DFT (PBEsol) predicts that L12 TiCo3 (Pm-3m) has a net moment per formula unit of 2.41 μB.